DFT results

| compound | symmetry | case | method | remark | result |
|---|---|---|---|---|---|
| AlInZn3Se6 | R3, #146 | p-type conduction | HSE06 with spin–orbit coupling | - | highest power factor over relaxation time (300 K) 5.1 ×10¹⁰ W/(m K² s); highest power factor over relaxation time (600 K) 16 ×10¹⁰ W/(m K² s); highest power factor over relaxation time (900 K) 29 ×10¹⁰ W/(m K² s) |
| In4C3PH11F12 | Cm, #8 | - | r2SCAN meta-GGA | - | density 3.53 g/cm³; energy above competing phases 30 meV/atom; cohesive energy 3.86 eV/atom |
| TiSb2 | I4/mcm, #140 | - | r2SCAN meta-GGA | - | interband ε2 (3 eV) 28; interband ε2 (5 eV) 11 |
| NaCa2TiCl8 | P2/m | - | r2SCAN+U+rVV10 shifted to the HSE06 gap | - | refractive index at long wavelengths 1.74; electronic permittivity 3.02; refractive index at 589 nm 1.77; birefringence at long wavelengths 0.041; birefringence at 589 nm 0.046; Abbe number 31 |
| Zr2CeGeO8 | I-42m, #121 | - | r2SCAN with spin–orbit coupling | - | valence spin splitting 55 meV; conduction spin splitting 30 meV |
| Li3FeVP4O14 | P1, #1 | - | r2SCAN+U shifted to the HSE06 gap | - | theoretical onset above band gap 2.05 eV; onset of direct absorption at 10 per μm 4.45 eV; direct absorption at 589 nm 0.00 per μm; efficiency of an ideal solar cell 0.5 μm thick by direct absorption 0.2 % |
| Mg4ZnSe2Te3 | R3m | - | DFT (PBEsol) | - | electron effective mass 0.17 electron masses |
| V2Mg3O8 | R-3m, #166 | Cl substitutional on O (Cl_O), 18h site at (0.15, 0.85, 0.58) | r2SCAN with HSE06 band edges | - | zero phonon line (hole capture at charge 0) 2.87 eV; relaxation energy (hole capture at charge 0) 1.03 eV; mean phonon energy (hole capture at charge 0) 73 meV; lower bound on the Huang Rhys factor (hole capture at charge 0) 14.2; classical barrier to nonradiative capture (hole capture at charge 0) 0.83 eV; emission peak if radiative (hole capture at charge 0) 1.84 eV |
| Nb3ZrO6 | R-3, #148 | p-type conduction | HSE06 with spin–orbit coupling | - | Seebeck coefficient at 900 K (doping 1e+18 per cm³) 740 μV/K; Seebeck coefficient at 900 K (doping 1e+19 per cm³) 542 μV/K; Seebeck coefficient at 900 K (doping 1e+20 per cm³) 344 μV/K; Seebeck coefficient at 900 K (doping 1e+21 per cm³) 148 μV/K |
| ErFeC2 | Amm2 | - | HSE06 hybrid DFT | - | density of states within about 0.2 eV of the Fermi level 0.251 states/eV per atom; spin polarisation near the Fermi level -30.38 %; largest spin moment on one atom 2.971 μB |
| T′-Ni3La4O8 | - | Zn substitutional on Ni (ZnNi) (site 1 of 2), 1 of 6 replaced | HSE06 hybrid DFT | doubtful: it includes the strain energy of another functional's geometry | substitution energy -3.22 eV |
| Zn2AuNi3 | P4/mmm, #123 | - | r2SCAN meta-GGA | - | absorption of a small sphere in water (400 to 700 nm) 24 μm²/μm³; absorption of a small sphere in water (700 to 1350 nm) 4.8 μm²/μm³ |
| SrBa3O4 | R-3m, #166 | - | HSE06 hybrid DFT | - | theoretical band gap 3.58 eV |
| In3Al | R-3m | - | r2SCAN meta-GGA | elastically unstable | elastic constant (C11) 55.3 GPa; elastic constant (C12) 45.6 GPa; elastic constant (C13) 36.5 GPa; elastic constant (C33) 57.7 GPa; elastic constant (C44) -4.1 GPa; elastic constant (C14) 2.3 GPa |
| film of ScAl3(111) on BaF2(111) | - | - | r2SCAN+rVV10 | - | shortest distance across 1.94 Å; interface dipole 2.03 eV |
| CrV3Se8 | P-3m1, #164 | - | r2SCAN meta-GGA | - | density of states within about 0.4 eV of the Fermi level 0.526 states/eV per atom; spin polarisation near the Fermi level 74.11 %; largest spin moment on one atom 2.812 μB |
| BiTl3Te4 | I4/mmm, #139 | - | HSEsol | - | volume 31.9 Å³ per atom |
| BaSCNCl | P21/m, #11 | - | r2SCANh | - | electronic permittivity 3.16; lowest optical vibration at Γ 61 cm⁻¹; highest vibration at Γ, with the longitudinal shift 2184 cm⁻¹ |
| Al2Pt3Pd2 | C2/m, #12 | - | r2SCAN meta-GGA | - | states at Fermi level with spin-orbit coupling 0.51 per eV per atom |
| SnBeAg2S4 | I-4, #82 | Al substitutional on Be (AlBe) | DD-RSH-CAM | further charges may be stable | transition level above valence band (+1/0) 2.49 eV; transition level below conduction band (+1/0) 0.03 eV |
| NiInCr4Se8 | F-43m | at 600 K | r2SCAN meta-GGA | - | median free path (heat carriers) 43 nm; median speed (heat carriers) 2.2 km/s; median lifetime (heat carriers) 14 ps |
| MgK2I4 | Cmmm, #65 | - | optB88-vdW | - | theoretical smallest direct gap 3.125 eV |
| Mo3TiN4 | P-3m1, #164 | - | N12 | - | theoretical band gap 0.00 eV |
| Ga7Pt4Y3 | C2/m, #12 | (112) facet | r2SCAN+rVV10 | - | work function 4.15 eV |